First-principles data

When CdPt5Pd2 (I4/mmm) is calculated with HISS, the unit cell volume (16 atoms) is 245.2 Å³.
When chalcopyrite AlCuTe2 is calculated with CHGNet 0.3.0 (machine-learned potential), the unit cell volume (16 atoms) is 447.3 Å³ and the volume per atom is 27.96 Å³.
We ran HSE06 on Ga3MgBa (I-4m2, No. 119) and found that its cell volume is 239.0 Å³, its number of atoms in the cell is 10 and its volume per atom is 23.90 Å³.
When Na2IrN (P3112) is calculated with r2SCAN, the conventional cell volume is 630.0 Å³ and the number of formula units Z is 9.